Calculated properties

Formula; Symmetry; Method; Result
Na2H2ClF3; Pm; DFT-PBEsol; "volume of the unit cell 115.7 Å³; number of atoms in the cell 8"
KIF2; R-3m; PBE+D3(BJ); "volume of the unit cell (hexagonal axes, 12 atoms) 286.3 Å³; volume per atom 23.86 Å³"